Calculated properties

Within DFT-r2SCAN, the (0001) surface of Sr3Al2NbO9 [P-3m1] (ending in SrO3 over Nb) is found to have an electron work function of 5.6 eV. the rhombohedral Sm2Co15Ga2(10-11) surface [R-3m, #166] was studied in DFT-r2SCAN, where its electron work function equals 3.7 eV. Within DFT-HSE06, the trigonal CoAg3Cu2(11-20) surface [P3m1, #156] (6.8 Å thick film) is found to have an electron work function of 4.1 eV. Within mBEEF, the (100) surface of Pd8AuZn2 [C2/m] (13.1 Å film) is found to have an electron work function of 4.7 eV. Within DFT-HSE06, the tetragonal Ta2Nb2CrN5(110) surface [I4mm, #107] (6.5 Å thick film) (remark: not the ground state; doubtful: this k-mesh is coarse for a metal) is found to have an electron work function of 2.6 eV. The (021) surface of AsTeS3 [P21/c] (ending in S over S and As2S) was studied in r2SCAN+rVV10, where its electron work function equals 5.4 eV. the orthorhombic ZrPtPd2(001) surface [Cmcm, #63] (4.6 Å thick film) was studied in SOGGA, where its electron work function equals 4.9 eV. Within DFT-r2SCAN, the monoclinic Au4In(20-1) surface [C2/m, #12] (terminated by Au over Au and Au) is found to have an electron work function of 4.9 eV. The (10-10) surface of V2IrC [P63/mmc] was studied in DFT-r2SCAN, where its electron work function equals 4.8 eV. Within DFT-r2SCAN, the (10-10) surface of TiTa4Re4Os [R-3m] is found to have an electron work function of 4.1 eV. Within DFT-r2SCAN, the tetragonal UAsTe(001) surface [I4/mmm, #139] (terminated by Te over U) is found to have an electron work function of 5.0 eV. Within DFT-r2SCAN, the orthorhombic TiRhSi(013) surface [Pnma, #62] is found to have an electron work function of 4.4 eV. the orthorhombic CaLaPdZn(011) surface [Amm2, #38] (terminated by a half-occupied layer of Ca over La) was studied in DFT-r2SCAN, where its electron work function equals 2.8 eV. Within DFT-r2SCAN, the monoclinic Zr3Ta2C5(100) surface [C2/m, #12] (4.7 Å thick film) is found to have an electron work function of 4.8 eV. the orthorhombic Ca2In(210) surface [Pnma, #62] was studied in DFT-r2SCAN, where its electron work function equals 3.1 eV. the cubic ordered Hf0.5Zr0.5Os(211) surface [Fm-3m, #225] was studied in DFT-r2SCAN, where its electron work function equals 3.5 eV. Within r2SCAN+rVV10, the orthorhombic AgSn2Te3(010) surface [Immm, #71] is found to have an electron work function of 4.6 eV. Within DFT-r2SCAN, the tetragonal SmCoIn5(001) surface [P4/mmm, #123] (terminated by SmIn over 2 In) is found to have an electron work function of 3.4 eV. the orthorhombic Mn3B(001) surface [Cmcm, #63] (terminated by MnB over Mn) was studied in DFT-r2SCAN, where its electron work function equals 4.2 eV. The (011) surface of NbVCr [Imma] (ending in Nb over V) was studied in DFT-r2SCAN, where its electron work function equals 4.1 eV. Within r2SCAN+rVV10, the hexagonal SrPtSb(10-11) surface [P-6m2, #187] (terminated by Pt over Sr) is found to have an electron work function of 3.9 eV. Within DFT-r2SCAN, the hexagonal AuNbS2(10-11) surface [P-6m2, #187] (terminated by a half-occupied layer of S over S and Nb) is found to have an electron work function of 5.3 eV. the rhombohedral Sc4RhPt2Zn(01-12) surface [R-3m, #166] (terminated by a half-occupied layer of Pt over 2 Sc) was studied in DFT-r2SCAN, where its electron work function equals 3.5 eV. the hexagonal Y3PdAl3Si2(10-10) surface [P-62m, #189] (11.8 Å thick film) was studied in DFT (LDA), where its electron work function equals 2.7 eV. A F-on-O substitution in a sheet of Pb2CdO2I2 (1 of 10 replaced) was studied in DFT-HSE06 (remark: doubtful), where its electron work function equals 2.7 eV. Within DFT-PBEsol, the (001) surface of U5O4S5 [I4/mmm] is found to have an electron work function of 4.8 eV. Within DFT-r2SCAN, the (100) surface of SrPdAl [Pbcm] is found to have an electron work function of 2.4 eV. Within DFT-r2SCAN, the monoclinic Ti8W2Ir(51-1) surface [C2/m, #12] is found to have an electron work function of 4.4 eV. Within DFT-HSE06, a (001)-oriented film of MoNiB2 (slab thickness of about 13 Å, indexed in the ordered cell, Ni atoms nearest the surface replaced with Ir) is found to have an electron work function of 4.8 eV. Within DFT-PBEsol, the A15 triniobium aluminide(210) surface [Pm-3n, #223] is found to have an electron work function of 4.2 eV. the tetragonal Sc2CoZn(103) surface [P4/mmm, #123] was studied in DFT-r2SCAN, where its electron work function equals 3.6 eV. A neutral Mo-site vacancy (site 1 of 2) in a sheet of TaMo2S6 (27-atom simulation cell) was studied in DFT-r2SCAN, where its electron work function equals 6.0 eV.